Na2LiNi3O6 (space group P-1) by r2SCAN+U → volume of the conventional unit cell 112.9 Å³, number of formula units Z 1
cubic rhenium trioxide by r2SCAN → volume of the conventional unit cell (4 atoms) 52.60 Å³
Ce2Pt2Cd (space group P4/mbm) by r2SCAN → volume of the conventional unit cell 235.8 Å³, number of atoms in the cell 10
GeSi2C2Sn (space group P3m1) by PBEsol → volume of the conventional unit cell 186.0 Å³, number of formula units Z 2